| crystal | symmetry | theory | remark | result |
|---|---|---|---|---|
| Sc2WN4 | Fd-3m | r2SCAN meta-GGA | - | density 6.43 g/cm^3; energy of cohesion 6.44 eV per atom |
| YNbCo | P-62m | r2SCAN meta-GGA | - | density 7.01 g/cm^3; decomposition energy (negative if stable) 147 meV/atom; energy of cohesion 5.03 eV per atom; electronic density of states at the Fermi level N(EF) 0.59 per eV per atom |
| a-La2O3-ZrO2 (29.1 mol% ZrO2, balance La2O3) | - | r2SCAN+rVV10 | a learned potential made the glass | density 6.20 g/cm^3 |
| V4CoRh4 | I4/mmm | r2SCAN meta-GGA | - | density 9.42 g/cm^3 |